- FeSb$_2$O(CO$_2$)F$_{11}$ [#1], element: O: HSE06, with a core hole spread of O 1s binding energies across sites (HSE06) 1.68 eV